[r2SCAN+U+rVV10] LiTl₃Mn₂Br₉ (lithium thallium manganese bromide) [P-3m1]: energy above hull (E_hull) = 62 meV/atom, electronic density of states at the Fermi level N(EF) = 0.12 per eV per atom, unrenormalized Sommerfeld coefficient γ0 = 4.2 mJ/(mol K²), ρ = 5.69 g/cm3, heat of formation with spin-orbit effects included = -1.044 eV per atom